Calculated properties

r²SCAN+rVV10 gives BiSc3Te2 (space group #139) (remark: metallic, and in good metals electrons carry most of the heat) an electronic part of the thermal conductivity (WF law, r2SCAN, 300 K) of 16 W/mK, a B/G of 1.84, a longitudinal sound velocity of 4.26 km s⁻¹, a speed of sound (transverse waves) of 2.39 km s⁻¹, an average speed of sound of 2.66 km s⁻¹, a θD of 268 K and a κ_min of 0.58 W/mK. AM05 predicts that magnesium orthogermanate (space group #122) has a calculated bandgap of 3.42 eV. In experiments on Mg2GeO4 (spinel, Fd-3m), the optical gap is 5.1 eV (film, spectroscopic ellipsometry). r2SCAN predicts that Tl5SbO5 (space group #36) has a 6s-projected electron count per Tl site in the occupied bands of 1.6, a normalized first moment of the occupied Tl 6s projected density of states about the VBM of -3.75 eV, a 6p-projected electron count per Tl site in the occupied bands of 0.8, a normalized first moment of the occupied Tl 6p projected density of states about the VBM of -2.85 eV, a 5s-projected electron count per Sb site in the occupied bands of 0.7 and a normalized first moment of the occupied Sb 5s projected density of states about the VBM of -8.05 eV. r²SCAN+rVV10 gives RbNa3Tl2I6 (space group C2/m) a 4p-projected electron count per Rb site in the occupied bands of 6.0, a normalized first moment of the occupied Rb 4p projected density of states about the VBM of -10.19 eV, a 6s-projected electron count per Tl site in the occupied bands of 2.0, a normalized first moment of the occupied Tl 6s projected density of states about the VBM of -4.04 eV, a 6p-projected electron count per Tl site in the occupied bands of 0.9 and a 5p-projected electron count per I site in the occupied bands of 5.6. r²SCAN+SOC gives RaReF6 (space group #166) a magnetocrystalline anisotropy constant of -16.1 MJ/m³, a magnetocrystalline anisotropy energy of -13 meV per magnetic atom and a spin magnetisation of 0.28 T. a dielectric-dependent hybrid+SOC gives the K0.5Ag0.5SbO3/CaSnO3 heterojunction (substrate: SrTiO3(001)) a VBO (K0.5Ag0.5SbO3 − CaSnO3) of 1.206 eV, a calculated energy gap of K0.5Ag0.5SbO3 of 1.165 eV and a calculated energy gap of CaSnO3 of 5.189 eV. r²SCAN with HSE06's shift gives amorphous Hf67Al18La15 oxide (remark: a learned potential made the glass) a calculated Tauc band gap of 5.620 eV and a real part of the refractive index at 633 nm of 2.025. HSE06+SOC predicts that holes in YCl3 (space group C2/m) has a (S²σ/τ)_max at T = 300 K of 7.6 ×10¹⁰ W/(m K² s), a (S²σ/τ)_max at T = 600 K of 15 ×10¹⁰ W/(m K² s) and a (S²σ/τ)_max at T = 900 K of 19 ×10¹⁰ W/(m K² s). r²SCAN+U and HSE06 predicts that LiCo(SO4)F (space group P-1) has a frequency of the highest polar LO mode of 1245 cm-1. LAK gives ZrCuGe (space group #194) a DOS near EF (about ±0.2 eV) of 0.359 states/eV per atom. r2SCAN gives Sr2LaCu9 (space group R-3m) a Sr 4d partial density of states at the Fermi level per eV per Sr atom of 0.88, a La 5d partial density of states at the Fermi level per eV per La atom of 1.38, a La 4f partial density of states at the Fermi level per eV per La atom of 0.089 and a Cu 3d partial density of states at the Fermi level per eV per Cu atom of 0.12. r2SCAN gives LiBa5Nb4O15 (space group #166) an average Bader charge of Li of 0.91 e, an average Bader charge of Ba of 1.59 e, an average Bader charge of Nb of 2.71 e and an average Bader charge of O of -1.32 e.